Calculated properties

Crystal & Space group & System & Functional & Remark & Result \\
\hline
KAg3S2 & Fd-3m & - & r²SCAN & - & sulfur electric field gradient (V$_{zz}$) 2.26 ×10²¹ V/m²; η$_{Q}$(S) 0.00; S NQCC (absolute value) 3.79 MHz; maximum sulfur nuclear quadrupole resonance (NQR) frequency 1.89 MHz \\
beryllium mercury zinc sulfide (BeHgZnS$_{3}$) & Imm2, #44 & +1.5% biaxial strain in the (100) plane, other dimensions held & HSE06 & - & computed smallest valence-to-conduction band gap at the same k-point 2.222 eV \\
sodium zinc platinum oxide (Na$_{2}$ZnPt$_{2}$O$_{6}$) & C2/m, #12 & at 600 K & r²SCAN & - & median velocity of phonons carrying heat along the worst-conducting direction 1.7 km s⁻¹; median heat-carrier lifetime in the least thermally conductive direction 7.0 ps \\
Nb2P4O15 & P21 & O vacancy, site 2a at 0.48 0.77 0.72, in the growth that favours it most & r2SCAN with HSE06 band edges & further charges may be stable & formation energy with the Fermi level at midgap -0.21 eV \\
Ta-Nb compound Ta$_{4}$Nb & I4/m, #87 & neutral Nb-site vacancy, 25-atom cell, Nb-rich & PET-MAD-S 1.6 (machine-learned potential) & - & defect formation energy 2.80 eV \\
manganese chromium selenide (MnCr$_{2}$Se$_{6}$) & C2/m, #12 & - & r2SCAN+rVV10 & - & mean force-constant self-term for Mn 157 N/m; mean force-constant self-term for Cr 127 N/m; mean force-constant self-term for Se 111 N/m \\
Ba-Pt-Cu compound BaPt$_{2}$Cu$_{3}$ & P6/mmm, #191 & - & PET-OMat-S (machine-learned potential) & - & lowest zone-center optical phonon frequency (negative if imaginary) 60.08 1/cm \\
TbZnSn & P63/mmc & - & r²SCAN & - & B$_{0}$ 71 GPa \\
Gd-Hg compound GdHg & Pm$\bar{3}$m, #221 & - & r²SCAN & - & B$_{0}$ 68 GPa \\
HfSiO$_{4}$/largely disordered Lu interface, with 7 interfacial O atoms per nm² & - & - & r²SCAN & a learned potential made the glass & vacuum work function of the separated metal slab 3.209 eV \\
indium tin telluride (In$_{4}$SnTe$_{4}$) & I$\bar{4}$, #82 & temperature: 300 & r2SCAN+rVV10 & - & largest eigenvalue of κ$_{lat}$ (r2SCAN, phonon BTE, T = 300 K) 2.90 W m-1 K-1; r2SCAN-BTE orientationally averaged lattice thermal conductivity at 300 K in the isotopically pure limit 2.72 W m-1 K-1; 4-phonon to total scattering rate ratio for heat-carrying modes (phonon BTE, r2SCAN, 300 K) 10.0 %; phonon mean-free-path at a normalised accumulated thermal conductivity of 0.5 at 300 K (Peierls–Boltzmann equation, r²SCAN) 99.5 nm; a-axis lattice thermal conductivity at 300 K (r2SCAN, phonon BTE) 2.90 W m-1 K-1; b-axis κ$_{l}$ at T = 300 K obtained by solving the BTE with the r²SCAN functional 2.90 W m-1 K-1 \\
elpasolite-type (NH$_{4}$)$_{2}$NaGaF$_{6}$ & - & - & r²SCAN & - & B$_{0}$ 45 GPa \\
titanium indium nitride (Ti$_{2}$InN) & P6$_{3}$/mmc, #194 & - & HSE06 & - & E$_{f}$ -1.16 eV/atom \\
hafnium molybdenum carbide (Hf$_{3}$MoC$_{4}$) & I4/mmm, #139 & - & GGA-PBEsol & - & lowest zone-center optical phonon frequency (negative if imaginary) 162.3 1/cm \\
lanthanum cobalt antimonide (LaCoSb) & Cmcm, #63 & Mössbauer hyperfine parameters of 121Sb & r²SCAN & - & Sb Mössbauer isomer shift with respect to InSb 2.10 mm/s; antimony nuclear quadrupole coupling e²Qq -0.50 mm/s; antimony electric field gradient (V$_{zz}$) 1.14 ×10²¹ V/m²; η$_{Q}$(Sb) 0.70 \\
La-Mg-Al compound La$_{4}$MgAl & C2/m, #12 & - & r²SCAN & - & magnesium electric field gradient (V$_{zz}$) -0.59 ×10²¹ V/m²; η$_{Q}$(Mg) 1; Mg NQCC (absolute value) 2.83 MHz; maximum magnesium nuclear quadrupole resonance (NQR) frequency 0.748 MHz; aluminum electric field gradient (V$_{zz}$) 0.44 ×10²¹ V/m²; η$_{Q}$(Al) 0.30 \\
amorphous Ge30As6Te64 & - & - & r2SCAN+rVV10 & a learned potential made the glass & average BEC of As 0.92 e; average BEC of Ge 2.01 e; average BEC of Te -1.06 e \\
cadmium tin iodide (CdSn$_{2}$I$_{6}$) & C2/m, #12 & -1% uniaxial strain along [100] & r2SCAN+rVV10 & - & lowest zone-center optical phonon frequency (negative if imaginary) 20.38 1/cm \\
BaPtSbGe$_{2}$ & Fmm2, #42 & - & PET-OMAD-S (machine-learned potential) & - & highest Γ-point phonon frequency of the simulation cell 221.6 1/cm \\
rubidium silver manganese bromide (RbAg$_{2}$MnBr$_{8}$) & P$\bar{1}$, #2 & - & r2SCAN+U+rVV10 & - & convex hull distance ΔE$_{hull}$ 44 meV/atom; D$_{calc}$ 4.67 g/cc \\
terbium nickel silicide (Tb$_{3}$NiSi$_{2}$) & Pnma, #62 & - & r²SCAN & 4f moments left out & logarithmic volume derivative of the magnetic moment -0.08; bulk modulus 81.7 GPa \\
thallium cadmium lead sulfide (Tl$_{2}$CdPbS$_{4}$) & I$\bar{4}$2m, #121 & - & r²SCAN & - & Debye temperature (elastic) 153.4 K \\
iron gallium iodide (FeGaI$_{6}$) & Cm, #8 & - & HSE06+D3 & - & atomic volume 47.3 Å³/atom \\
Cd$_{3}$MgS$_{3}$Te & R3m, #160 & - & HSE06 & - & lowest zone-center optical phonon frequency (negative if imaginary) 50.96 1/cm \\